DFT results

| formula | symmetry | system | functional | result |
|---|---|---|---|---|
| Mg2ZnMnO4 | I-42m | - | r²SCAN+U | mean Mg Bader volume 5.1 Å^3; mean Zn Bader volume 10.9 Å^3; mean Mn Bader volume 12.1 Å^3; mean O Bader volume 16.1 Å^3 |
| LuIrSi | Pnma | 193Ir Mössbauer spectrum | r2SCAN meta-GGA | chemical isomer shift of Ir relative to iridium metal 0.40 mm/s |
| Ta₄NbV₃C₈ | Pmm2 | - | HSE06 hybrid DFT | density of states within about 0.4 eV of the Fermi energy 0.306 states/eV per atom |
| La₃Ir | Cmcm | - | r2SCAN meta-GGA | minimum La–Ir interatomic distance 2.92 Å |